First-principles data

Calculations on a native gallium interstitial in Bi₂₅GaO₃₉ in #1 with r2SCAN with HSE06 band edges (remark: further charges may be stable) yield an E(3+/+) - E_VBM of 2.04 eV and an E_CBM - E(3+/+) of 1.38 eV.
Calculations on phosphorus substituting for sulfur in NbS₃-I in #2 (site multiplicity 2, Wyckoff letter i, coordinates 0.04, 0.13, 0.84) with HSE06 yield an E(+/0) - E_VBM of 0.41 eV, an E_CBM - E(+/0) of 0.68 eV, an E(0/-) - E_VBM of 0.88 eV and an E_CBM - E(0/-) of 0.21 eV.
Calculations on a native calcium interstitial in BaCa₅Te₆ in #12 with DD-RSH-CAM (remark: further charges may be stable) yield an E(2+/+) - E_VBM of 2.54 eV, an E_CBM - E(2+/+) of 0.14 eV, an E(+/0) - E_VBM of 2.65 eV and an E_CBM - E(+/0) of 0.04 eV.
Calculations on an yttrium vacancy in RbYS₂ in #166 with r2SCAN+rVV10 with HSE06 band edges (remark: further charges may be stable) yield an E(3+/+) - E_VBM of 0.43 eV, an E_CBM - E(3+/+) of 2.83 eV, an E(2-/3-) - E_VBM of 1.69 eV and an E_CBM - E(2-/3-) of 1.58 eV.
Calculations on the silver interstitial in non-crystalline SiO (atomic ratio Si:O = 33.3:66.7) (mean of the individual site values) with r2SCAN (remark: the same calculation in HSE06 failed its lab check; a learned potential made the glass) yield an E(+/0) - E_VBM of 4.07 eV and an E(0/-) - E_VBM of 5.32 eV.
Calculations on Li on Zn's site in Cu2ZnSiTeS3 in Cm with r2SCAN with HSE06 band edges yield an E(0/-) - E_VBM of 0.11 eV and an E_CBM - E(0/-) of 1.74 eV.
Calculations on the hydrogen interstitial complexed with a nitrogen vacancy in wurtzite AlN with r2SCAN (remark: at or just beyond a band edge in HSE06) yield an E(2-/3-) - E_VBM of 5.24 eV.
With PBE0, we obtain for Y on Al's site next to a vacancy of Al in α-Al2O3 in R-3c (remark: Y_Al–v_Al can rearrange into a lower defect) an E(0/-) - E_VBM of 1.74 eV and an E(-/3-) - E_VBM of 2.35 eV.